We ran r2SCAN on Pd8Bi2Sb in Immm and found that its volume of the conventional unit cell is 392.5 Å³, its number of atoms in the cell is 22 and its volume per atom is 17.84 Å³. We ran r2SCAN on tetragonal KAg2PS4 in I-42m, #121 and found that its unit cell volume (16 atoms) is 362.6 Å³. We ran HSE06 on orthorhombic Sn3CSi2 in Imm2, #44 and found that its unit cell volume is 294.1 Å³ and its number of formula units Z is 2. When tetragonal Sc8SnSb5 in I-4, #82 is calculated with r2SCAN, the unit cell volume (Z = 2) is 662.5 Å³. When monoclinic LaThSiO4N in P21/c, #14 is calculated with r2SCAN, the unit cell volume (32 atoms) is 464.3 Å³ and the volume per atom is 14.51 Å³. When monoclinic VNbMo2 in P2/m, #10 is calculated with PET-OMAD-S (machine-learned potential), the unit cell volume is 60.93 Å³ and the number of formula units Z is 1. When trigonal ScIn2N3 in P-3m1, #164 is calculated with PBEsol, the conventional cell volume (Z = 1) is 72.23 Å³. We ran MACE-MPA-0 (machine-learned potential) on La2ScAlO6 in P4/mmm and found that its unit-cell volume (10 atoms) is 122.9 Å³. We ran r²SCAN+rVV10 on orthorhombic BiGaTiS5 in Pnma, #62 and found that its unit cell volume (32 atoms) is 725.8 Å³. When orthorhombic Y2ScInN4 in Cccm, #66 is calculated with r2SCAN, the cell volume is 428.9 Å³ and the number of formula units Z is 4. We ran r2SCAN on rhombohedral In2Al5P7 in R3m, #160 and found that its cell volume V (hexagonal axes) is 919.1 Å³ and its number of atoms in the cell is 42. When orthorhombic As in Pmma, #51 is calculated with r2SCAN, the unit cell volume (8 atoms) is 194.9 Å³. We ran PET-OMat-S (machine-learned potential) on orthorhombic Ba3Pb2Ge2 in Immm, #71 and found that its unit cell volume is 518.0 Å³ and its number of atoms in the cell is 14. When tetragonal WCu in P4/nmm, #129 is calculated with PBE, the cell volume V (4 atoms) is 57.58 Å³. When tetragonal CsSn2Br5 in I4/mcm, #140 is calculated with r²SCAN+rVV10, the unit-cell volume is 1081 Å³, the number of atoms in the cell is 32 and the volume per atom is 33.78 Å³. When rhombohedral InGa2Al2N5 in R3m, #160 is calculated with MACE-MPA-0+D3(BJ) (machine-learned potential), the conventional cell volume (hexagonal axes, 30 atoms) is 352.4 Å³. We ran PBEsol on tetragonal Fe4PtNi3 in I4/mmm, #139 and found that its volume of the conventional unit cell is 184.4 Å³, its number of formula units Z is 2 and its volume per atom is 11.53 Å³. When rhombohedral GdAuAl4Ge2 in R-3m, #166 is calculated with PBEsol, the unit-cell volume (hexagonal axes, 24 atoms) is 471.3 Å³. We ran PBEsol on orthorhombic FrNiH in Cmcm, #63 and found that its cell volume V (Z = 4) is 274.1 Å³ and its volume per atom is 22.84 Å³. When tetragonal NaAlSi in P4/nmm, #129 is calculated with r2SCAN, the cell volume is 123.7 Å³ and the number of formula units Z is 2. We ran r2SCAN on orthorhombic CdHg2Zn2S5 in Imm2, #44 and found that its unit-cell volume is 462.1 Å³ and its number of formula units Z is 2. We ran r²SCAN+rVV10 on BaB2O4 in C2/c and found that its volume of the conventional unit cell (28 atoms) is 386.1 Å³. When tetragonal ScZrHg in I4mm, #107 is calculated with PBE, the cell volume V (6 atoms) is 134.8 Å³. When Ca2Ge in Pnma is calculated with PET-OMat-S (machine-learned potential), the conventional cell volume is 339.5 Å³ and the number of atoms in the cell is 12.